When Li6CuO4 [P42/nmc] is calculated with DFT (r2SCAN), the electron DOS effective mass is 8.4 m₀, the effective density of states for electrons at T = 300 K is 6.1e+20 cm^-3, the separation between the lowest conduction band and the next one of the same spin is 0.00 eV, the energy offset to the CBM of the other spin channel is 2.74 eV, the hole effective mass is 3.8 m₀ and the hole DOS mass m_dh is 13 m₀. When the hafnium tungsten oxide HfWO4 [#65] is calculated with r²SCAN+U, the volume per atom is 12.2 Å3/atom. When the F 1s core level of La(CN2)F [Cmcm] is calculated with hybrid DFT (HSE06), the binding energy below the valence band edge is 681.54 eV. We ran TM on the Mg-Ir-Cu compound Mg3IrCu2 [#164] (remark: doubtful: it includes the strain energy of another functional's geometry) and found that its formation energy is -0.11 eV per atom.